Formula  Space group  Method  Remark  Magnetic moment [μB per formula unit]
tetragonal Al₂Fe₃Si  P4/mmm  DFT-r2SCAN  another spin order may be lower  2.29
monoclinic Cs₂GeTeSe₂  C2/m  r2SCAN+rVV10  -  0.00